[r2SCAN meta-GGA] LiBaGaSb2 (space group I-4m2, #119): unit cell volume = 281.0 Å³, number of atoms in the cell = 10
[MACE-MPA-0 (machine-learned potential)] ScCu2PS2 (space group I4/mmm, #139): unit cell volume = 220.3 Å³, number of atoms in the cell = 12
[DFT (PBEsol)] Ga2AlB2N5 (space group Imm2, #44): unit cell volume (20 atoms) = 175.5 Å³
[PBEsol+U] O3-sodium cobalt oxide (space group R-3m, #166): unit cell volume (hexagonal axes, Z = 3) = 112.3 Å³, volume per atom = 9.355 Å³
[r2SCAN+rVV10] RbICl2 (rubidium dichloroiodide) (space group Pnma, #62): unit cell volume = 516.5 Å³, number of atoms in the cell = 16
[TM] MoB3 (molybdenum triboride) (space group R-3m, #166): unit cell volume (hexagonal axes) = 217.8 Å³, number of formula units Z = 6, volume per atom = 9.073 Å³
[r2SCAN+D3(BJ)] LaYMg5Cd (space group P4/mmm, #123): unit cell volume = 192.7 Å³, number of atoms in the cell = 8, volume per atom = 24.09 Å³
[r2SCAN+U] NiPdV2O8 (space group P-3m1, #164): unit cell volume (12 atoms) = 148.4 Å³
[DFT (PBEsol)] V2N (space group P42/mnm): unit cell volume = 62.28 Å³, number of atoms in the cell = 6
[N12] BaMgAgGa (space group R3m, #160): unit cell volume (hexagonal axes, 12 atoms) = 331.2 Å³, volume per atom = 27.60 Å³
[DFT (PBE)] InZrF7 (space group P21): unit cell volume = 259.0 Å³, number of formula units Z = 2
[r2SCAN+U] Fe3GaO4F4 (space group Pmc21): unit cell volume = 285.6 Å³, number of formula units Z = 2, volume per atom = 11.90 Å³
[DFT-LDA] η-Hf3N2: unit cell volume (hexagonal axes) = 199.2 Å³, number of atoms in the cell = 15, volume per atom = 13.28 Å³
[DFT (PBEsol)] Ba2SrZr3O9 (space group Cmmm, #65): unit cell volume (Z = 2) = 433.8 Å³
[r2SCAN meta-GGA] MgZrN2 (space group R-3m, #166): unit cell volume (hexagonal axes, 12 atoms) = 137.6 Å³
[PET-OMAD-S (machine-learned potential)] cubic aluminum phosphide: unit cell volume = 163.7 Å³, number of formula units Z = 4
[rev-vdW-DF2] Nb3Pd (space group Pm-3n, #223): unit cell volume = 137.4 Å³, number of formula units Z = 2
[MACE-MPA-0 (machine-learned potential)] CuZn2P2O8 (space group P-1, #2): unit cell volume (Z = 1) = 152.3 Å³
[PBE+U] LiCr3O6 (space group P2): unit cell volume (20 atoms) = 224.2 Å³
[DFT (PBEsol)] YZn2 (space group Fd-3m, #227): unit cell volume (24 atoms) = 438.5 Å³, volume per atom = 18.27 Å³
[r2SCAN meta-GGA] Ba2CuScO4 (space group P4/mmm, #123): unit cell volume (Z = 1) = 135.8 Å³
[r2SCAN meta-GGA] NbSiAs (space group P4/nmm, #129): unit cell volume = 97.19 Å³, number of atoms in the cell = 6
[r2SCAN+D4] Se2O (space group C2, #5) (remark: doubtful: it relaxed to a cell whose proportions differ from the given one's by over 8%): unit cell volume (Z = 2) = 120.7 Å³
[HSE06+D3] Ga36Se35S (space group P3m1, #156): unit cell volume = 1697 Å³, number of formula units Z = 1
[DFT (PBEsol)] Hf8W (space group I4/mmm): unit cell volume (18 atoms) = 372.6 Å³
[HSE03] Nb3V2Zn (space group Cmmm) (remark: doubtful: it relaxed to a cell whose proportions differ from the given one's by over 8%): unit cell volume (Z = 2) = 190.6 Å³
[DFT (PBEsol)] CaGaAsO (space group P6_3mc, #186): unit cell volume (Z = 2) = 148.7 Å³
[r2SCAN+rVV10] GeS (germanium monosulfide) (space group P2_1/c, #14): unit cell volume (16 atoms) = 345.0 Å³, volume per atom = 21.56 Å³
[r2SCAN+U+rVV10] TiV2Cl6 (space group Pnn2, #34): unit cell volume = 389.7 Å³, number of formula units Z = 2
[DFT (PBE)] Hf3TiC2N2 (space group P4mm, #99): unit cell volume = 93.72 Å³, number of formula units Z = 1
[HSE06+D3] RuPoBr6 (space group P-31c, #163): unit cell volume = 464.0 Å³, number of atoms in the cell = 16
[DFT (PBEsol)] CsIrS2 (space group P63/mmc): unit cell volume = 172.1 Å³, number of formula units Z = 2, volume per atom = 21.52 Å³